Computed values

- PtP<sub>2</sub>S<sub>6</sub> in #5, Se<sub>S</sub> center, growth environment most conducive to this defect, lattice site 4c (0.24, 0.16, 0.24): r2SCAN+rVV10 with HSE06 band edges (remark: further charges may be stable) formation energy E<sub>f</sub> of the defect with charge +2 for a Fermi level at the top of the valence band 0.50 eV, formation energy E<sub>f</sub> of the defect with charge +1 for a Fermi level at the top of the valence band 0.26 eV, formation energy E<sub>f</sub> of the defect with charge 0 for a Fermi level at the top of the valence band 0.18 eV
- Ca2PdZn2 in Immm, (001) surface, ending in Ca over PdZn2: r²SCAN work function 2.19 eV
- Fd-3m MgCu2(110) on Pm-3m PrHg(110): r2SCAN+rVV10 ideal work of separation 2.35 J/m^2, shortest distance across the interface 2.56 Å, Φ(MgCu<sub>2</sub>) − Φ(PrHg) 0.73 eV
- TiWO<sub>4</sub> in #65: r2SCAN+U mean atomic volume 11.0 Å^3/atom
- Li<sub>2</sub>HfP<sub>2</sub> in #164: HSE06 enthalpy of formation -1.05 eV/atom
- Hf<sub>2</sub>NbAu in #123: r²SCAN magnitude of the Nb quadrupole coupling constant 85.0 MHz, Nb NQR frequency ν<sub>NQR</sub> (highest line) 14.2 MHz
- ilmenite-type MnNiO<sub>3</sub> in #148, under biaxial strain of -2% in the (0001) plane: PBEsol (remark: without LO-TO splitting) highest optical phonon frequency at Γ 654 cm^-1
- C<sub>10</sub>H<sub>13</sub>N<sub>3</sub>O<sub>3</sub> in #2: r2SCAN+rVV10 average atomic basin volume of carbon from Bader analysis 9.1 Å³, average atomic basin volume of hydrogen from Bader analysis 5.6 Å³, average atomic basin volume of oxygen from Bader analysis 16.0 Å³, average atomic basin volume of nitrogen from Bader analysis 11.2 Å³